Simulation summary

Compound; Symmetry; Method; Result
AlSi; P2/c; r2SCAN; "volume of the conventional unit cell 588.8 Å³; number of formula units Z 16"
palladium gold antimonide PdAuSb₂; #164; r2SCAN; volume of the unit cell (Z = 1) 89.08 Å³